Calculated properties

r2SCAN meta-GGA predicts that the Zn$_{Ga}$-Va$_{Ga}$ associate in GaSb has a (-2/-3) charge transition level above the VBM of 0.33 eV and a (-3/-4) charge transition level above the VBM of 0.59 eV. r2SCAN+rVV10 predicts that the cubic gallium phosphide (110)/rhombohedral tellurium trioxide (01$\bar{1}$2) interface has a W$_{sep}$ of 2.43 J/m^2, a minimum interfacial distance of 1.55 angstrom and a potential step due to the interface dipole of -3.11 eV. r2SCAN+rVV10 gives orthorhombic La$_7$Co$_2$Bi$_3$ (space group Cmmm, #65) a N(E$_F$) of 0.63 per eV per atom. r2SCAN+U+rVV10 gives (NH4)2Co(H2P2O7)2·2H2O (space group P-1) a n(N 2p) per atom summed over filled states of 4.2, a centroid of the occupied N 2p PDOS (E$_{VBM}$ = 0) of -7.70 eV, a n(H 1s) per atom summed over filled states of 0.4, a centroid of the occupied H 1s PDOS (E$_{VBM}$ = 0) of -7.97 eV, a n(Co 3d) per atom summed over filled states of 7.2 and a centroid of the occupied Co 3d PDOS (E$_{VBM}$ = 0) of -1.92 eV. r2SCAN+rVV10 shifted to the HSE06 gap predicts that rhombohedral LaH$_2$Br (space group R$\bar{3}$m, #166) has a n(0) of 2.17, an optical dielectric constant of 4.70, an index of refraction at 589 nm of 2.27, a long-wavelength birefringence of 0.092, a birefringence at 589 nm of 0.117 and an Abbe coefficient of 15. DD-RSH-CAM gives an Al$_{Zn}$ center in orthorhombic HgZn$_2$S$_3$ (space group Fdd2, #43) (site 8a: 0 0 1.0) a (+1/0) charge transition level above the VBM of 2.59 eV and a (+1/0) charge transition level below the CBM of 0.02 eV. HSE06 hybrid DFT predicts that a F$_{Te}$ center in cubic CaTe$_2$ (space group Pa$\bar{3}$, #205) has a (+1/-1) charge transition level above the VBM of 0.75 eV and a (+1/-1) charge transition level below the CBM of 1.84 eV. r2SCAN meta-GGA gives tetragonal La$_5$AuGa$_4$Al$_{15}$ (space group I4mm, #107) a K$_0$ of 79 GPa. r2SCAN meta-GGA gives orthorhombic CaLaAgSi$_3$ (space group Fmmm, #69) a reflectance (λ = 450 nm) of 44 %, a reflectance (λ = 550 nm) of 45 %, a reflectance (λ = 633 nm) of 38 % and a reflectance (λ = 650 nm) of 38 %. When CsSnCl3 (monoclinic, P21/c) is measured, the density is 3.45 g/cm³ (single crystal, directly measured density). r2SCAN+rVV10 predicts that cubic CsSnCl$_3$ has a density of 3.53 g cm⁻³, an energy above the convex hull of competing phases of 27 meV per atom and a cohesive energy of 3.33 eV atom⁻¹. r2SCAN meta-GGA gives SrRhCu (space group Imma) a mean Bader charge on strontium atoms of 1.25 e, a mean Bader charge on rhodium atoms of -0.94 e and a mean Bader charge on copper atoms of -0.31 e. r2SCAN+rVV10 predicts that triclinic C$_{11}$H$_{19}$NO (space group P$\bar{1}$, #2) has a magnitude of C$_Q$(N) of 3.18 MHz and a position of the highest-frequency peak in the nitrogen NQR spectrum of 2.69 MHz. r2SCAN meta-GGA gives cubic FeSi$_2$ (space group Fm$\bar{3}$m, #225) a mean Bader basin volume V$_{Bader}$ of Fe of 12.8 Å^3 and a mean Bader basin volume V$_{Bader}$ of Si of 12.9 Å^3. As measured, V3Ge (Pm-3n) has a formation enthalpy of -141.2 kJ/mol (cubic, 298 K). PET-OMat-S (machine-learned potential) gives A15 V3Ge (space group Pm-3n) a formation enthalpy of -0.33 eV atom⁻¹. DFT (PBEsol) gives orthorhombic V$_2$FeIr$_3$ (space group Cmmm, #65) a polycrystalline longitudinal elastic wave velocity v$_l$ of 5.658 km s⁻¹, an isotropic aggregate V$_S$ of 3.222 km s⁻¹ and a Debye temperature from elastic constants of 453.3 K. r2SCAN+rVV10 with HSE06 band edges predicts that orthorhombic neodymium(III) sulfide (101) contacted by cubic aluminum(110), fit 3 (remark: this method failed a lab check: a barrier's change between two metals on one substrate; 4f levels left out) has a φ$_{Bn}$ of -0.0729 eV and a φ$_{Bp}$ of 1.50 eV. DFT (PBEsol) gives rhombohedral SrPtAuZn (space group R3m, #160) (remark: without LO-TO splitting) a highest optical phonon frequency at Γ of 200 cm-1. r2SCAN+rVV10 gives trigonal Ca$_2$YSe$_3$ (space group P$\bar{3}$m1, #164) a magnetic moment per atom of 0.00 μB per atom. HSE06 hybrid DFT gives FrTcF8 (space group P4/nmm) a theoretical energy gap of 2.61 eV. r2SCAN+rVV10 predicts that CrIrTe (space group Amm2) has a theoretical energy gap of 0.00 eV. r2SCAN with HSE06 band edges predicts that a Sn$_{Zn}$ center in rhombohedral ZnSnF$_6$ (space group R$\bar{3}$, #148) (remark: further charges may be stable) has a (+2/0) charge transition level above the VBM of 4.17 eV and a (+2/0) charge transition level below the CBM of 2.19 eV. r2SCAN+SOC predicts that electrons in BaWO4 (space group P21/c) (remark: The electrons are so heavy that they may hop rather than move in bands, which the calculation assumes) has a peak τ-scaled power factor σS²/τ at room temperature of 4.0 ×10¹⁰ W/(m K² s). r2SCAN+D4 predicts that monoclinic Ta$_2$MoTe$_6$ (space group C2/m, #12) has an exfoliation energy normalised by in-plane area of 19.03 meV/Å². r2SCAN+rVV10 gives KLaPaS4 (space group Imma) a site-resolved magnetic moment (Pa) of 0.92 μB. r2SCAN+U predicts that tetragonal PdCrSbO$_6$ (space group P4$_2$nm, #102) has a magnitude of C$_Q$(Sb) of 74.0 MHz and a position of the highest-frequency peak in the antimony NQR spectrum of 20.0 MHz. r2SCAN+rVV10 predicts that rhombohedral Li$_3$LaTe$_3$ (space group R$\bar{3}$, #148) has a theoretical direct gap E$_g$,dir with spin-orbit coupling included of 2.41 eV. r2SCAN meta-GGA gives CaFeCuC (space group P4/nmm) an interband ε$_2$ at 3 eV of 8.3 and an interband ε$_2$ at 5 eV of 6.9. r2SCAN meta-GGA predicts that the arsenic–nickel anti-site defect pair in tetragonal SrNi$_2$As$_2$ (space group I4/mmm, #139) (charge: 0) has an antisite pair formation energy (nearby sites) of 3.57 eV. LAK predicts that tetragonal FrRb$_2$NbTe$_4$ (space group I$\bar{4}$2m, #121) (remark: doubtful: it includes the strain energy of another functional's geometry) has a formation enthalpy of -0.93 eV atom⁻¹. r2SCAN meta-GGA predicts that K4Na2Pd(HIO6)2·8H2O (space group P-1) has a G of 10.6 GPa, an elastic modulus of 28.9 GPa, a Poisson's ratio ν of 0.36, a density of 2.96 g cm⁻³, a bulk modulus under hydrostatic loading of 34.3 GPa and an elastic anisotropy (universal index) of 2.5. rMGGAC gives trigonal Al$_3$P$_2$As (space group P3m1, #156) a hole effective mass m$_h$* harmonically averaged over directions of 0.386 m_e. r2SCAN with HSE06 band edges gives a Co$_{Ti}$ center in rhombohedral SrTiO$_3$ (space group R$\bar{3}$c, #167) (remark: further charges may be stable; By its imaginary polar vibration the perfect crystal would distort at 0 K, and these numbers are for the undistorted form) a (-1/-2) charge transition level above the VBM of 2.43 eV, a (-1/-2) charge transition level below the CBM of 0.98 eV, a (-2/-3) charge transition level above the VBM of 3.22 eV and a (-2/-3) charge transition level below the CBM of 0.18 eV.